DFT results

1. WV2ZrN2 (space group Pmma): r2SCAN+SOC (remark: doubtful: it includes the strain energy of another functional's geometry) energy relative to the P4mm order -52.25 meV/atom